| Formula | Symmetry | System | Method | Remark | Electron effective mass [electron masses] |
|---|---|---|---|---|---|
| CdZnSr4Si4O2S12 | #81 | - | HSE06 | - | 0.37 |
| Hf3Pb4O10 | #139 | - | mTASK | - | 0.44 |
| Ga5Al3AsSb7 | Pmm2 | - | PBEsol | doubtful: the gap is so narrow that the bands may be inverted | 0.12 |
| AlLa3Se6 | #36 | - | r²SCAN+rVV10 | - | 0.96 |
| PuY2K3O6 | #12 | - | r2SCAN | - | 31.00 |
| Mn2MgSiO6 | #146 | - | r2SCAN | not the ground state | 1.93 |
| Ti3Bi4O12 | #12 | - | r2SCAN | - | 0.69 |
| RbAcF4 | P4/mmm | - | r2SCAN | - | 0.53 |
| KB3S5 | #1 | - | r2SCAN | - | 1.06 |
| Ga2S2Te | #109 | (110) in-plane biaxial strain of -3% | PBEsol | - | 0.35 |
| NbBiCa2O6 | #12 | - | GLLB-SC | - | 0.62 |
| H2ClI | #8 | - | r²SCAN+rVV10 | - | 0.69 |
| wolframite WNiO4 | - | - | PBEsol | - | 0.84 |
| Y(HSO4)3·H2O | #2 | - | r2SCAN | - | 6.90 |
| BeGeAsP | #24 | - | r2SCAN | - | 0.41 |
| Pb5S3Se2 | #12 | - | PBEsol | doubtful | 0.13 |
| CoCmO3 | #167 | - | r²SCAN+U | - | 0.80 |
| Rb2NiO2 | I4/mmm | - | r²SCAN+U | - | 13.00 |
| YLuO3 | R-3c | - | r2SCAN | - | 0.49 |
| Gd(NO3)3·6H2O | #2 | - | r²SCAN+rVV10 | - | 20.00 |
| Sn3Si2GeN8 | #8 | - | PBEsol | - | 0.25 |
| C2H5Cl3O | #29 | - | r²SCAN+rVV10 | - | 16.00 |
| Mg3SnC4O12 | #155 | - | r2SCAN | - | 3.20 |
| C21H15N3O | #2 | - | r²SCAN+rVV10 | - | 19.00 |
| BiSbOS2 | #8 | - | PBEsol | doubtful | 0.25 |
| Sr2WO5 | Pnma | - | r2SCAN | - | 1.50 |
| Lu2C2N4O | #15 | in the La2C2N4O lattice | PBEsol | - | 1.14 |
| WSTe | #160 | 2D sheet, 1-layer | r²SCAN+D3(BJ) | - | 0.43 |
| PtLiF5 | #15 | - | r2SCAN | - | 1.70 |
| C18H8B2N4O4 | P-1 | - | LDA | doubtful | 2.42 |
| CsBr3 | #62 | - | r²SCAN+rVV10 | - | 9.60 |
| Sc2Mg3O6 | #160 | - | GAM | - | 0.82 |